Calculated properties

crystal; space group; case; method; remark; result
Cmcm CsCuO(100) on Fm-3m SrO(100); -; -; r2SCAN+rVV10; -; "work of separation 0.491 J/m²; shortest distance across 2.76 Å; interface dipole -0.596 eV"
TiWTc; Cmcm; -; r2SCAN; -; "mean Bader basin volume (Ti) 9.6 Å³; mean Bader basin volume (W) 17.0 Å³; mean Bader basin volume (Tc) 19.1 Å³"
stannite Cu2HgSnSe4; I-42m; electrons; r2SCAN + spin-orbit coupling; The undoped crystal's own electrons and holes change the coefficient by 10 μV/K or more up to 10¹⁸ per cm³ at 300 K, up to 10¹⁹ at 600 K and up to 10²⁰ at 900 K, and the second set's often at heavier doping and lower temperature too. Those values hang on the gap, and on giving electrons and holes the same relaxation time. r2SCAN can close a real gap; highest power factor over relaxation time (with a coefficient of at least 100 microvolt per K, 600 K) 12 ×10¹⁰ W/(m K² s)
film of KSmS2(0001) on tetragonal ZrO2(101); -; -; r2SCAN+rVV10; -; "work of separation 0.207 J/m²; shortest distance across 2.91 Å; interface dipole -0.460 eV"
Na4CaCl6; Cmcm; -; r2SCAN; -; volume 22.9 Å³/atom
Na2CaI2Br2; C2/m; -; r2SCAN shifted to the HSE06 gap + spin-orbit coupling; -; "onset of direct absorption at 1 per μm 4.43 eV; calculated onset above band gap 0.42 eV; onset of direct absorption at 10 per μm 5.15 eV; direct absorption at 589 nm 0.00 per μm; efficiency of an ideal solar cell 0.5 μm thick by direct absorption 0.0 %"
Zr3Rh2PdIn2Al; Amm2; -; r2SCAN; metallic, and in good metals electrons carry most of the heat; "bulk over shear modulus 2.57; longitudinal sound speed 4.99 km/s; transverse sound speed 2.52 km/s; mean sound speed 2.83 km/s; Debye temperature 318 K; minimum lattice thermal conductivity 0.80 W/(m K)"
FeSi16C15; Cm; Mn on Fe's site; r2SCAN, against HSE06's band edges; -; "defect's donor level, below the conduction-band bottom 1.09 eV; defect's acceptor level, above the valence-band top 2.32 eV; defect's deepest level, from the nearer band edge 1.35 eV"